Simulation summary

orthorhombic CrPo2 (Pnnm) / r2SCAN+rVV10 / Cr-site V_zz -0.76 ×10²¹ V/m² / Cr quadrupolar asymmetry parameter η_Q 0.55 / Cr quadrupolar coupling magnitude 2.77 MHz / position of the highest-frequency peak in the chromium NQR spectrum 1.45 MHz / Po-site V_zz 73.3 ×10²¹ V/m² / Po quadrupolar asymmetry parameter η_Q 0.32
orthorhombic BaTi4O6 (Pmm2) / r2SCAN+U / Ba 5p electron count per atom (filled states) 5.9 / barycentre of the filled part of the Ba 5p band referenced to the valence band edge E_v -12.91 eV / Ti 3d electron count per atom (filled states) 2.3 / barycentre of the filled part of the Ti 3d band referenced to the valence band edge E_v -3.25 eV / O 2p electron count per atom (filled states) 5.0 / barycentre of the filled part of the O 2p band referenced to the valence band edge E_v -4.99 eV